First-principles data

Calculations on CGe3Si8 [P3m1] with PBEsol yield a frequency of the lowest Γ-point optical mode (negative values denote imaginary frequencies) of 56.53 1/cm. With r2SCAN+DMFT at 600 K with a fixed double counting, paramagnetic, we obtain for Fe3Ni3P2 [C2] a charge gap of the paramagnetic DMFT solution of 0.0 eV, a largest equal-time local moment ⟨m_z²⟩^(1/2) from dynamical mean-field theory (DMFT) of 2.34 μ_B and a largest long-time local moment (z component, paramagnetic DMFT) of 1.79 μ_B. With r2SCAN, we obtain for a 2D form of triclinic ZnAs$_2$F$_{12}$ [P-1] (1 layer) an E$_{vac}$ − E$_{VBM}$ of 11.26 eV. Calculations on tetragonal Mg$_5$Pt$_3$ [I4/mcm] with r2SCAN yield a C$_{abs}$/V of a small sphere in water (400–700 nm) of 23 μm²/μm³ and a C$_{abs}$/V of a small sphere in water (700–1350 nm) of 3.7 μm²/μm³. Calculations on tetragonal SrAl$_2$Te$_4$ [I422] (-2.25% biaxial strain in the (001) plane) with r2SCAN yield a frequency of the lowest Γ-point optical mode (negative values denote imaginary frequencies) of 41.48 1/cm, a ⟨ε$_∞$⟩ of 6.672 and a mean long-wavelength refractive index of 2.583. Calculations on orthorhombic calcium selenite [Pnma] with r2SCAN yield an electron DOS effective mass of 4.1 m_e, an effective conduction band density of states (300 K) of 2.1e+20 per cm³, a CB1–CB2 separation of 0.00 eV, an effective mass (holes) of 1.9 m_e, a valence-band density-of-states effective mass of 2.2 m_e and an effective density of states at the valence band edge at 300 K of 8.2e+19 per cm³. Calculations on vysotskite (PdS) [P42/m] with PET-MAD (a learned potential that was trained on r2SCAN), at its own relaxed structure and not DFT's yield a formation energy per atom of -0.46 eV per atom. Experimentally, it has a formation enthalpy of -77 kJ/mol (tetragonal). With r2SCAN, we obtain for Cs5AuAs2 [R-3m] a C$_{33}$ of 39.75 GPa, a C$_{44}$ of 3.17 GPa, a polycrystalline Poisson's ratio ν (Hill average) of 0.342, a longitudinal wave velocity of the polycrystalline aggregate of 2.198 km s⁻¹, a transverse elastic wave velocity in the polycrystal of 1.078 km s⁻¹ and an elastic-constant Debye temperature T$_D$ of 105.0 K. Calculations on Ir$_{V}$ in A15 V$_3$Sn (1 in 24) with r2SCAN yield a unit cell dimension a of 4.931 Å, a mean dopant-site bond length (CN = 14) of 2.877 Å and a change in average atomic volume of -0.239 %. With r2SCAN, we obtain for the orthorhombic La$_4$GeS$_2$ (001) surface [Cmcm] a vacuum work function of 2.65 eV. Calculations on cubic manganese hexafluorotitanate [Fm-3m] with LDA yield a largest atomic spin magnetic moment of 4.755 μ_B. Calculations on orthorhombic Ca$_3$CuZn$_2$ [Pnma] with r2SCAN yield an intraband plasma frequency of 3.03 eV, an rms band velocity at the Fermi level of 3.72 ×10⁵ m/s, a ρ$_{0λ}$ product of 22.1 ×10⁻¹⁶ Ω m², a smallest principal plasma frequency of 2.34 eV, a largest intraband plasma frequency of 4.00 eV and a product of bulk resistivity and mean free path (ρ$_{0λ}$) along the optimal axis of 13.5 ×10⁻¹⁶ Ω m². With r2SCAN, we obtain for orthorhombic Sc$_3$P$_2$S [Immm] an energy width ΔE of the hyperbolic window of 0.00 eV and an avg. Im ε$_{inter}$ for λ from 800 to 2500 nm of 1.6. With r2SCAN, we obtain for tetragonal MgPt$_2$Ag [P4/mmm] an ε$_1$ at 633 nm of -5.4 and an Im(ε) at 633 nm of 16. With r2SCAN+rVV10 with HSE06 band edges, we obtain for V$_{S}$ in orthorhombic ordered BaSe$_{0.8}$S$_{0.2}$ [Immm] (in the growth that favours it most) (remark: further charges may be stable) an energy of formation for net charge +2 with the electron chemical potential at the VBM of -4.06 eV, an energy of formation for net charge +1 with the electron chemical potential at the VBM of -2.50 eV and an energy of formation for net charge 0 with the electron chemical potential at the VBM of 0.28 eV. Calculations on Mn2CrO4 [C2/c] (at 600 K) with r2SCAN+U yield an a-axis lattice thermal conductivity of a single 100 nm grain of 5.6 W/m-K, a lattice contribution to the thermal conductivity along b within one grain of size 100 nm of 5.9 W/m-K and a c-axis lattice thermal conductivity of a single 100 nm grain of 5.8 W/m-K. With r2SCAN, we obtain for monoclinic Ir$_2$O$_5$ [C2/c] a magnetic moment of 0.00 μB/atom. Calculations on Se$_{P}$ in triclinic CuP$_{10}$ [P-1] (site 2i at 0.25 0.91 0.55) with HSE06 yield a donor level (+/0) above E$_v$ of 1.40 eV, a donor level (+/0) below E$_c$ of 0.28 eV, an acceptor level (0/-) above E$_v$ of 1.55 eV and an acceptor level (0/-) below E$_c$ of 0.12 eV. With r2SCAN, we obtain for monoclinic Sc$_3$Cu$_2$In$_4$ [C2/m] a mean atoms-in-molecules (AIM) charge on Sc of 1.41 e, a mean atoms-in-molecules (AIM) charge on Cu of -0.71 e and a mean atoms-in-molecules (AIM) charge on In of -0.70 e. With HSE06, we obtain for trigonal Ag$_2$InAlO$_4$ [P-3m1] a calculated direct gap E$_g$^dir of 3.00 eV and a calculated band gap including spin-orbit coupling of 2.04 eV. Calculations on monoclinic KAg$_3$Se$_2$ [C2/m] with r2SCAN shifted to the HSE06 gap yield a calculated absorption threshold measured from the band-gap energy of 0.14 eV, a photon energy at which the direct absorption coefficient reaches 10 μm⁻¹ of 1.97 eV, a linear absorption coefficient (direct transitions, 589 nm) of 12 per μm and an ideal solar cell efficiency for a 0.5 μm thick absorber with direct absorption only of 21.9 %. Calculations on tetragonal LuFe$_4$Al$_8$ [I4/mmm] with PBEsol yield a ρ(300 K) of 22.0 μΩ cm. With r2SCAN with HSE06 band edges, we obtain for La$_{Ca}$ in rhombohedral CaBi$_2$HfO$_6$ [R3] (in the growth that favours it most) a formation energy (E$_F$ = E$_g$/2) of 0.53 eV. With r2SCAN, we obtain for orthorhombic RuCo$_4$Al$_5$ [Cmmm] (-1.6% biaxial strain in the (001) plane) a DOS within ~0.2 eV of E$_F$ of 0.271 states/eV per atom, a strain energy of 8.107 meV/atom and an avg. in-plane stress (+ = tension) of -6.752 GPa.